Simulation summary

Formula & Symmetry & Method & Result \\
\hline
intermetallic Pd2CuZn & Fm-3m, #225 & r²SCAN & Drude plasma frequency 5.85 eV; root mean square (RMS) electron velocity on the Fermi surface 10.6 ×10⁵ m/s; λ × ρ_0 15.3 ×10⁻¹⁶ Ω m² \\
intermetallic Y2RuIr3Ga4 & P-4m2, #115 & r²SCAN & Drude plasma frequency 3.60 eV; root mean square (RMS) electron velocity on the Fermi surface 4.51 ×10⁵ m/s; λ × ρ_0 18.1 ×10⁻¹⁶ Ω m²; smallest principal plasma frequency 2.80 eV; highest plasma frequency ω_p in any direction 3.94 eV; best-axis ρλ 15.3 ×10⁻¹⁶ Ω m² \\
intermetallic HfNi4Zn8 & I4/mmm, #139 & r²SCAN & Drude plasma frequency 4.33 eV; root mean square (RMS) electron velocity on the Fermi surface 4.33 ×10⁵ m/s; λ × ρ_0 12.2 ×10⁻¹⁶ Ω m²; smallest principal plasma frequency 3.72 eV; highest plasma frequency ω_p in any direction 4.60 eV; best-axis ρλ 11.1 ×10⁻¹⁶ Ω m² \\
intermetallic Mg2Zn4Ga5 & Immm, #71 & r²SCAN & Drude plasma frequency 7.37 eV; root mean square (RMS) electron velocity on the Fermi surface 10.7 ×10⁵ m/s; λ × ρ_0 10.4 ×10⁻¹⁶ Ω m²; smallest principal plasma frequency 6.43 eV; highest plasma frequency ω_p in any direction 8.49 eV; best-axis ρλ 8.40 ×10⁻¹⁶ Ω m² \\
Ce2PS & I4_1/amd, #141 & r²SCAN & Drude plasma frequency 3.49 eV; root mean square (RMS) electron velocity on the Fermi surface 4.86 ×10⁵ m/s; λ × ρ_0 20.5 ×10⁻¹⁶ Ω m²; smallest principal plasma frequency 3.18 eV; highest plasma frequency ω_p in any direction 3.63 eV; best-axis ρλ 18.7 ×10⁻¹⁶ Ω m² \\
titanium rhodium germanide (Ti6RhGe2) & P-62m, #189 & r²SCAN & Drude plasma frequency 2.29 eV; root mean square (RMS) electron velocity on the Fermi surface 2.45 ×10⁵ m/s; λ × ρ_0 25.1 ×10⁻¹⁶ Ω m²; smallest principal plasma frequency 1.74 eV; highest plasma frequency ω_p in any direction 3.12 eV; best-axis ρλ 14.6 ×10⁻¹⁶ Ω m² \\
CaIrAl2 & Pnma & r²SCAN & Drude plasma frequency 1.65 eV; root mean square (RMS) electron velocity on the Fermi surface 3.07 ×10⁵ m/s; λ × ρ_0 61.8 ×10⁻¹⁶ Ω m²; smallest principal plasma frequency 1.21 eV; highest plasma frequency ω_p in any direction 2.02 eV; best-axis ρλ 44.6 ×10⁻¹⁶ Ω m² \\
intermetallic IrGa & C2/m, #12 & r²SCAN & Drude plasma frequency 4.81 eV; root mean square (RMS) electron velocity on the Fermi surface 4.20 ×10⁵ m/s; λ × ρ_0 10.5 ×10⁻¹⁶ Ω m²; smallest principal plasma frequency 3.76 eV; highest plasma frequency ω_p in any direction 5.51 eV; best-axis ρλ 8.88 ×10⁻¹⁶ Ω m² \\